{"compound": "orthorhombic Y2TiO5", "space_group": "Pnma", "system": "Y vacancy, site 4c at 0.14 0.25 0.56", "method": "HSE06", "charge-state transition level (3−/2−) referenced to the VBM [eV]": 1.76, "charge-state transition level (3−/2−) under the CBM [eV]": 3.43}
{"compound": "monoclinic magnesium cadmium oxide (Mg5CdO6)", "space_group": "C2/m, no. 12", "system": "Li_Cd defect", "method": "r2SCAN with HSE06 band edges", "remark": "further charges may be stable", "charge-state transition level (−/0) referenced to the VBM [eV]": 0.65, "charge-state transition level (−/0) under the CBM [eV]": 3.91}
{"compound": "orthorhombic As1 Sb1 Se3", "space_group": "Pnma, no. 62", "system": "Sn_As defect", "method": "DD-RSH-CAM", "remark": "further charges may be stable", "charge-state transition level (−/+) referenced to the VBM [eV]": 0.74, "charge-state transition level (−/+) under the CBM [eV]": 0.09}
{"compound": "spinel Ge3N4", "system": "O_N defect", "method": "DD-RSH-CAM", "charge-state transition level (−/+) referenced to the VBM [eV]": 3.55, "charge-state transition level (−/+) under the CBM [eV]": 0.29}